First-principles data

| Compound | Space group | Functional | Result |
|---|---|---|---|
| ZrRbCsTe₃ | P2₁/c | r2SCAN | unit cell volume (Z = 4) 977.5 Å³; volume per atom 40.73 Å³ |
| hexagonal MoTe₂ | - | rev-vdW-DF2 | unit cell volume (6 atoms) 153.2 Å³ |
| BaMgC4 | Cmmm | SCAN | unit cell volume 233.9 Å³; number of atoms in the cell 12 |
| YGa₂Sc₂N₅ | I4̄m2 | PBEsol | unit cell volume 273.0 Å³; number of atoms in the cell 20 |
| Cs₃BrI₂ | P3̄m1 | PBEsol+D3(BJ) | unit cell volume (Z = 1) 296.2 Å³; volume per atom 49.36 Å³ |
| Ca₄Cu₄As₂BiSb | Imm2 | HSE06 | unit cell volume (24 atoms) 535.7 Å³; volume per atom 22.32 Å³ |
| Fe₂Y₂B₂C | C2/m | r2SCAN | unit cell volume 186.9 Å³; number of formula units Z 2 |
| Ag2InGaTe4 | I-4 | PET-OMat-S (machine-learned potential) | unit cell volume (16 atoms) 534.0 Å³ |
| Ge₂SnN₄ | R3m | PET-OMAD-S (machine-learned potential) | unit cell volume (hexagonal axes) 464.5 Å³; number of formula units Z 6 |
| BaB2SnO6 | R-3 | r2SCAN | unit cell volume (hexagonal axes) 387.9 Å³; number of formula units Z 3; volume per atom 12.93 Å³ |
| HfTi2N3 | I4/mmm | optB88-vdW | unit cell volume (12 atoms) 125.1 Å³ |
| PtTiZr₂Si₄ | Pm | CHGNet 0.3.0 (machine-learned potential) | unit cell volume (8 atoms) 132.3 Å³; volume per atom 16.53 Å³ |
| Co2AgInAs7 | P21/m | PBE | unit cell volume 451.4 Å³; number of formula units Z 2; volume per atom 20.52 Å³ |
| Si₃NbC₂N₂ | R3m | r2SCAN | unit cell volume (hexagonal axes, Z = 3) 217.6 Å³ |
| Hf₄CaSr₃O₁₂ | Pm | HSE06 | unit cell volume 268.6 Å³; number of formula units Z 1 |
| TlCdAsSe | R3m | PBEsol | unit cell volume (hexagonal axes) 351.7 Å³; number of atoms in the cell 12 |